crystal	space group	theory	net magnetic moment [μB per formula unit]
CmCH	C2/m, #12	r2SCAN meta-GGA	0.00